DFT results

Formula & Space group & Case & Functional & Result \\
\hline
Tc(CO)3(OH)·H2O & I-4 & - & r²SCAN+rVV10 & m_e* 2.50 m_0 \\
orthorhombic Cu2HgGeSe2Te2 & Amm2, #38 & +1.2% axial strain in the [100] direction & GAM & calculated band-gap energy 0.0 eV \\
monoclinic CsPbScTe3 & P21/m, #11 & - & r²SCAN+rVV10 & principal EFG component V_zz at the Sc site -0.86 ×10²¹ V/m²; Sc quadrupolar asymmetry parameter η_Q 0.58; magnitude of e²qQ/h at the Sc site 4.56 MHz; highest Sc NQR frequency 0.943 MHz \\
orthorhombic BaCe2O4 & Pnma, #62 & - & r²SCAN+U & net magnetization 0.3 μB per atom \\
orthorhombic Ca2Sn(001)/trigonal HfS2(0001) & - & - & r²SCAN+rVV10 & work of separation per unit area 0.95 J m-2; shortest film–substrate distance 2.71 Å; interface dipole -2.31 eV \\
rhombohedral ordered Ga0.625Al0.375As & R3m, #160 & -1% axial strain in the [11-20] direction & DFT (r2SCAN) & m_e* 0.08 m_0 \\
orthorhombic LaPt5Ga2 & Immm, #71 & - & DFT (r2SCAN) & (ρλ)_max (worst transport axis) 26.3 ×10⁻¹⁶ Ω m² \\
monoclinic YP5 & P21/m, #11 & neutral phosphorus vacancy, 4f position, fractional coordinates 0.29, 0.53, 0.4, P-rich chemical potential & DFT (r2SCAN) & formation enthalpy 1.6 eV \\
LaIr3 & R-3m & - & optB86b-vdW & enthalpy of formation -0.5 eV/atom \\
orthorhombic NbCo5 & Cmmm, #65 & - & DFT (r2SCAN) & V/N 12 Å³ per atom \\
Na2CaTeS4 & Imma & - & DFT (r2SCAN) & V/N 23 Å³ per atom \\
Fe2Ni5 & C2/m & - & EAM (force field) & K_0 250 GPa \\